Computed values

Q: What does r²SCAN give for BaSr$_{17}$ (C2/m, monoclinic)?
A: The unit cell volume (36 atoms) is 2082 Å³ and the volume per atom is 57.84 Å³.

Task: estimate the r2SCANh result for Zn$_{3}$CoO$_{4}$ (P3m1, trigonal).
Answer: unit cell volume (Z = 1) 94.00 Å³ and volume per atom 11.75 Å³

Task: estimate the r²SCAN result for Ni$_{3}$CoSe$_{6}$ (R3, rhombohedral).
Answer: unit cell volume (hexagonal axes) 517.2 Å³, number of atoms in the cell 30 and volume per atom 17.24 Å³

Task: estimate the PET-MAD-S 1.6 (machine-learned potential) result for RbW$_{2}$O$_{6}$ (Fd-3m, cubic).
Answer: unit cell volume 1091 Å³ and number of formula units Z 8

Q: What does GGA-PBE give for cubic GaSb?
A: The unit cell volume (8 atoms) is 243.6 Å³ and the volume per atom is 30.45 Å³.

Q: What does GGA-PBEsol give for Co3PdFe2 (P3m1)?
A: The unit cell volume is 69.49 Å³ and the number of atoms in the cell is 6.

Task: estimate the SOGGA result for Ru$_{2}$Pt (I4/mmm, tetragonal).
Answer: unit cell volume 82.48 Å³, number of atoms in the cell 6 and volume per atom 13.75 Å³

Q: What does r²SCAN give for La$_{2}$Ru$_{3}$RhSi$_{2}$P$_{2}$ (C2, monoclinic)?
A: The unit cell volume is 347.1 Å³ and the number of formula units Z is 2.

Q: What does r²SCAN give for In$_{3}$AlP$_{3}$As (P3m1, trigonal)?
A: The unit cell volume is 199.9 Å³ and the number of atoms in the cell is 8.

Q: What does GFN1-xTB (tight binding) give for Ag$_{2}$I$_{3}$ (R-3c, rhombohedral)?
A: The unit cell volume (hexagonal axes, 30 atoms) is 969.7 Å³.

Q: What does GGA-PBEsol give for CaGeAs2O8 (C2/m)?
A: The unit cell volume (Z = 2) is 300.6 Å³.

Q: What does r²SCAN give for ScF3 (Pm-3m)?
A: The unit cell volume (Z = 1) is 65.48 Å³.

Q: What does rSCAN give for Ba2Sb (Fm-3m)?
A: The unit cell volume is 567.0 Å³ and the number of formula units Z is 4.

Task: estimate the HSE06 result for Sr$_{4}$Hg$_{3}$Ga (Pmm2, orthorhombic).
Answer: unit cell volume (Z = 1) 268.9 Å³ and volume per atom 33.61 Å³

Q: What does GFN1-xTB (tight binding) give for InGaAl4P6 (P3m1)?
A: The unit cell volume (Z = 1) is 268.3 Å³.

Q: What does r²SCAN give for ZrFeZn$_{5}$ (P4/mmm, tetragonal)?
A: The unit cell volume (Z = 1) is 113.0 Å³ and the volume per atom is 16.14 Å³.

Q: What does r2SCAN+U give for Ba$_{2}$MnF$_{7}$ (C2/m, monoclinic)?
A: The unit cell volume (20 atoms) is 317.0 Å³.

Task: estimate the r²SCAN result for ScNbAs (Fmmm, orthorhombic).
Answer: unit cell volume (24 atoms) 442.5 Å³ and volume per atom 18.44 Å³

Task: estimate the r²SCAN result for KAlBi (P2$_{1}$/m, monoclinic).
Answer: unit cell volume (Z = 4) 421.3 Å³

Q: What does r2SCAN+U give for CoAlBO$_{4}$ (I-4, tetragonal)?
A: The unit cell volume is 142.8 Å³ and the number of atoms in the cell is 14.

Q: What does EAM (force field) give for Ni3CuAl2 (P3m1) (remark: doubtful: it relaxed to a cell whose proportions differ from the given one's by over 8%)?
A: The unit cell volume is 76.64 Å³ and the number of atoms in the cell is 6.

Task: estimate the SevenNet-l3i5 (machine-learned potential) result for TaNb (Cmmm, orthorhombic).
Answer: unit cell volume 73.21 Å³, number of atoms in the cell 4 and volume per atom 18.30 Å³

Q: What does r²SCAN give for Cu$_{2}$GaO$_{4}$ (R-3m, rhombohedral)?
A: The unit cell volume (hexagonal axes) is 216.7 Å³, the number of atoms in the cell is 21 and the volume per atom is 10.32 Å³.

Q: What does MACE-MPA-0 (machine-learned potential) give for SrCl$_{4}$ (P-1, triclinic)?
A: The unit cell volume is 331.2 Å³ and the number of formula units Z is 2.

Q: What does PET-MAD-S 1.6 (machine-learned potential) give for CsIF$_{2}$ (P6$_{3}$/mmc, hexagonal)?
A: The unit cell volume (Z = 2) is 265.2 Å³.

Task: estimate the AM05+SOC result for ScHfIr$_{2}$ (Fm-3m, cubic).
Answer: unit cell volume (16 atoms) 266.1 Å³

Q: What does GGA-PBEsol give for Y$_{5}$Ta$_{2}$O$_{12}$ (C2/m, monoclinic)?
A: The unit cell volume is 501.5 Å³ and the number of atoms in the cell is 38.

Task: estimate the r2SCANh result for BaCu$_{6}$O$_{4}$ (P2$_{1}$/c, monoclinic).
Answer: unit cell volume (44 atoms) 640.2 Å³

Q: What does GGA-PBEsol give for CaZrNi$_{6}$B (P4mm, tetragonal)?
A: The unit cell volume is 111.8 Å³, the number of formula units Z is 1 and the volume per atom is 12.43 Å³.

Q: What does GFN1-xTB (tight binding) give for Bi$_{3}$SbTe$_{6}$ (Cm, monoclinic)?
A: The unit cell volume is 605.3 Å³ and the number of atoms in the cell is 20.

Task: estimate the r2SCAN+rVV10 result for Mn$_{3}$Ga$_{2}$Si (Cmmm, orthorhombic).
Answer: unit cell volume 152.4 Å³, number of formula units Z 2 and volume per atom 12.70 Å³

Q: What does MACE-MPA-0 (machine-learned potential) give for Pb$_{3}$SnSe$_{4}$ (Cmmm, orthorhombic)?
A: The unit cell volume is 473.5 Å³ and the number of atoms in the cell is 16.